LaYZn2Ga2 [P-3m1] was studied in DFT-r2SCAN, where its La 5d projected DOS at the Fermi level (states/eV per La atom) equals 1.04, its La 4f projected DOS at the Fermi level (states/eV per La atom) equals 0.051, its Y 4d projected DOS at the Fermi level (states/eV per Y atom) equals 0.77, its Zn 3d projected DOS at the Fermi level (states/eV per Zn atom) equals 0.017, its Ga 4s projected DOS at the Fermi level (states/eV per Ga atom) equals 0.006 and its Ga 4p projected DOS at the Fermi level (states/eV per Ga atom) equals 0.28.
Cr2SiO4 [Fddd] was studied in Boltzmann equation in r2SCAN+U, where its κ_C/(κ_P + κ_C) at T = 600 K (r2SCAN+U phonon BTE) equals 11.06 % and its average frequency-normalised phonon broadening at 600 K from r2SCAN+U Boltzmann transport calculations equals 3.30 %.
Within DFT-r2SCAN, Sc3AlB4 [Pmmm] is found to have a mean ε2 over 800–2500 nm (interband only, no Drude term) of 21.
Within AM05, YCu2Ge2 [I4/mmm] is found to have a DOS within ~0.2 eV of E_F of 0.226 states/eV per atom.
UPtGa [P-62m] was studied in DFT-HSE06, where its atomic volume equals 20 Å³ per atom.
Within r2SCAN+U, CuPdPt2O6 [Cmmm] is found to have an average QTAIM charge of Cu of 1.24 e, an average QTAIM charge of Pd of 0.97 e, an average QTAIM charge of Pt of 1.61 e and an average QTAIM charge of O of -0.91 e.
Ba_La in La2Sn2O7 [Fd-3m] (1 in 8) was studied in DFT-HSE06 (remark: doubtful), where its total magnetization of the cell equals 0.998 μB.
Within DFT-r2SCAN, CaYAu6 [C2/m] is found to have a formation enthalpy of -0.6 eV atom⁻¹.
Within r2SCAN with HSE06 band edges, Fe_Bi in Y3BiO7 [P-1] (site 1b at 0 0 0.5) is found to have a number of unpaired electrons per defect of charge +1 of 4, a number of unpaired electrons per defect of charge 0 of 3, a number of unpaired electrons per defect of charge -1 of 4, a number of unpaired electrons per defect of charge -3 of 4 and a number of unpaired electrons per defect of charge -4 of 5.
Hf2TiN3 [Immm] was studied in DFT-HSE06, where its DOS within ~0.2 eV of E_F equals 0.312 states/eV per atom.
Ti4RhN2 [Cmcm] was studied in DFT-r2SCAN, where its shear modulus of elasticity equals 125 GPa, its modulus of elasticity in tension equals 316 GPa, its Poisson ratio equals 0.26, its D_calc equals 6.23 g/cm³, its inverse volume compressibility equals 222 GPa and its universal anisotropic index equals 0.12.
ordered Cd0.875Hg0.125Se [P3m1] was studied in PET-MAD-S 1.6 (machine-learned potential), where its atomic volume equals 29 Å³ per atom.
Mg6Ga5Bi [Cmmm] was studied in DFT-r2SCAN (remark: metallic, and in good metals electrons carry most of the heat), where its Pugh's ratio B/G equals 3.37, its P-wave velocity V_P equals 3.81 km s⁻¹, its transverse sound velocity equals 1.76 km s⁻¹, its average acoustic velocity equals 1.98 km s⁻¹, its Debye temperature θ_D equals 217 K and its κ_ph,min equals 0.55 W m⁻¹ K⁻¹.
ordered Ga0.75Al0.25N [Cm] was studied in DFT-r2SCAN, where its hole effective mass along the b axis equals 1.4 m0, its hole effective mass m_h* at 9° from the (001) normal equals 1.8 m0 and its hole effective mass m_h* at 9° from [100] equals 2.0 m0.
Within DFT-r2SCAN, Li2MnH5 [Pmn21] is found to have an effective electron mass in the a direction of 1.4 m0, an effective mass of electrons along the crystallographic c axis of 4.3 m0 and an electron effective mass along the b axis of 7.9 m0.
Sc6CoSn2 [P-62m] was studied in DFT-r2SCAN, where its R at λ = 450 nm equals 43 %, its R at λ = 550 nm equals 45 %, its R at λ = 633 nm equals 47 % and its R at λ = 650 nm equals 48 %.
Within DFT-PBEsol, In3Pb [Pm-3m] is found to have a bulk elastic modulus of 44 GPa.
Ca2Zn3Se4Te [R3m] was studied in DFT-r2SCAN, where its electron effective mass equals 0.17 m0.
Within DFT-r2SCAN, matteuccite (NaHSO4·H2O) is found to have a ν of the strongest IR band of 2993 1/cm, an intensity of the strongest IR band of 1982 km/mol, a combined IR intensity of all vibrational modes of 7522 km/mol and a highest longitudinal-optic (LO) polar mode frequency of 3632 1/cm.
GdTb(PO4)2 [I-4m2] was studied in Boltzmann equation in the hybrid HSE06 (remark: without scattering by spins), where its ratio of maximum to minimum directional lattice thermal conductivity at room temperature from the Boltzmann transport equation with HSE06 equals 1.38, its phonon thermal conductivity κ_ph in the direction where it is lowest, from the Boltzmann equation with HSE06 at room temperature equals 11.31 W m⁻¹ K⁻¹ and its average lattice thermal conductivity at room temperature (HSE06) equals 12.7 W m⁻¹ K⁻¹.
BaSrMnTe3 [Cmcm] was studied in r2SCAN+rVV10, where its largest sphere-integrated spin magnetisation equals 4.31 μB.
Within r2SCAN+rVV10, lanthanum hafnium aluminum oxynitride glass (La0.47Hf0.3Al0.23O0.66N0.66) (remark: a learned potential made the glass) is found to have a material density of 6.708 g/cm³, a modulus of elasticity in tension of 105 GPa, an average cation coordination number of 5.40, an average bond distance of 2.278 Å and an energy of formation from the elements of -2.54 eV atom⁻¹.
Within DFT-r2SCAN, Ca2ZnAsP [Cmc2_1] (remark: signs depend on the cell's orientation) is found to have an ionic contribution to the Pockels coefficient r23 of 0.39 pm/V, an ionic contribution to the Pockels coefficient r51 of -0.19 pm/V, an ionic contribution to the Pockels coefficient r42 of -0.39 pm/V, an ionic contribution to the Pockels coefficient r13 of 0.13 pm/V and an ionic contribution to the Pockels coefficient r33 of -0.82 pm/V.
MnNi3S4 [P-43m] (-2.25% biaxial strain in the (110) plane) was studied in DFT-PBEsol, where its DOS within ~0.2 eV of E_F equals 0.552 states/eV per atom, its elastic strain energy equals 6.519 meV atom⁻¹ and its mean in-plane normal stress in the tension-positive convention equals -2.838 GPa.